Simulation summary

Within r2SCAN, a-Ni$_{56}$Ta$_{28}$P$_{16}$ (remark: a learned potential made the glass; not converged) is found to have a thermopower at 300 K of 2.5 μV/K.
a-Cu$_{70}$Zr$_{18}$Si$_{12}$ was studied in r2SCAN (remark: a learned potential made the glass; not converged), where its thermopower at 300 K equals 3.8 μV/K.
Within r2SCAN, a-Cu$_{64}$La$_{23}$Mg$_{13}$ (remark: a learned potential made the glass; not converged) is found to have a thermopower at 300 K of -2.1 μV/K.